Computed values

When Ti2CoIrSb2 (Pm) is calculated with r²SCAN, the hole effective mass along [010] is 0.93 m0, the effective mass of holes at 2° to the a-axis is 1.2 m0 and the mh* (2° from c*) is 8.7 m0.